compound, symmetry, functional, remark, result
double perovskite Ca2NiWO6, -, r2SCAN+U, -, unit cell volume 229.8 Å³; number of formula units Z 2; volume per atom 11.49 Å³
Cd2MgWO6, P21/c, r²SCAN, -, volume of the conventional unit cell 229.1 Å³; number of atoms in the cell 20
Sc5SbTe4, R-3m, r2SCAN+rVV10, -, unit-cell volume (hexagonal axes) 759.3 Å³; number of formula units Z 3
SrBiO2Cl, Cmcm, r²SCAN, -, unit cell volume (Z = 4) 401.0 Å³
SrMgGa4, P-6m2, r²SCAN, -, unit cell volume 126.7 Å³; number of formula units Z 1; volume per atom 21.12 Å³
CdMnTe2, Pmn21, PET-OMat-S (machine-learned potential), not the ground state, volume of the unit cell 272.9 Å³; number of formula units Z 2; volume per atom 34.11 Å³
HfAuZn4, Cmmm, PBEsol, -, unit cell volume 186.0 Å³; number of formula units Z 2
ordered Mo0.875W0.125, Im-3m, SevenNet-0 (machine-learned potential), -, cell volume 255.4 Å³; number of atoms in the cell 16; volume per atom 15.96 Å³
Cu2InAlSeS3, P1, PBEsol, -, volume of the unit cell 160.9 Å³; number of formula units Z 1
Ca3Pd4Bi2, C2/m, PET-OMat-S (machine-learned potential), -, volume of the unit cell 436.5 Å³; number of formula units Z 2; volume per atom 24.25 Å³
K3Ag3Bi2, R-3m, r2SCAN+rVV10, -, "unit-cell volume (hexagonal axes, Z = 3) 744.2 Å³"
Sc2Pt3Sn, P-3m1, SevenNet-l3i5 (machine-learned potential), -, cell volume V (Z = 2) 218.8 Å³
Pt2Cu5Au2, C2/m, r²SCAN, -, volume of the unit cell 252.4 Å³; number of atoms in the cell 18
Li3MgHf8Zr4N16, C2/m, r²SCAN, -, cell volume V (Z = 2) 719.4 Å³
beryllium difluoride, Fm-3m, r²SCAN, -, unit cell volume 92.98 Å³; number of atoms in the cell 12
PdIBr, P42/n, r²SCAN, -, cell volume (Z = 8) 887.5 Å³; volume per atom 36.98 Å³
HfZr3Pt2, P4mm, r2SCAN+SOC, -, cell volume 118.4 Å³; number of formula units Z 1; volume per atom 19.73 Å³
Au3Tl2Bi, P-6m2, PBE, -, unit-cell volume (Z = 1) 161.0 Å³; volume per atom 26.84 Å³
Lu4InGaN6, P2/m, r²SCAN, -, conventional cell volume 150.8 Å³; number of atoms in the cell 12
LaZrAs4, Pmn21, r²SCAN, -, unit cell volume (12 atoms) 265.1 Å³
Cd4HgSeTe4, Imm2, HSE06, -, cell volume 681.0 Å³; number of atoms in the cell 20; volume per atom 34.05 Å³
BaUN2, P63/mmc, PBE, -, volume of the conventional unit cell (Z = 2) 142.9 Å³
Sn2SeTe, R-3m, PET-OMat-S (machine-learned potential), -, unit-cell volume (hexagonal axes) 362.2 Å³; number of formula units Z 3
SrIn2As2, R-3m, vdW-DF3-opt2, -, "unit cell volume (hexagonal axes, 15 atoms) 428.6 Å³"
monoclinic RbCN, -, PET-OMat-S (machine-learned potential), -, volume of the conventional unit cell 327.8 Å³; number of atoms in the cell 12
Sc4InGaN6, P2/m, r²SCAN, -, volume of the conventional unit cell (12 atoms) 135.3 Å³; volume per atom 11.27 Å³
Mg8Fe2O11, P-3m1, r²SCAN, -, volume of the unit cell 210.6 Å³; number of formula units Z 1
MnZn2P2, P-3m1, r²SCAN, -, conventional cell volume 84.20 Å³; number of formula units Z 1; volume per atom 16.84 Å³
LaTaCuSi, Cmcm, r²SCAN, -, cell volume (Z = 4) 326.2 Å³
InAlPAs, P3m1, PBEsol, -, unit cell volume 96.23 Å³; number of formula units Z 1
PbSnAs2, R3m, r2SCAN+D3(BJ), -, "unit cell volume (hexagonal axes, 12 atoms) 403.7 Å³"
NaLaW2Se8, I-4, PBEsol, -, unit cell volume 655.8 Å³; number of formula units Z 2; volume per atom 27.33 Å³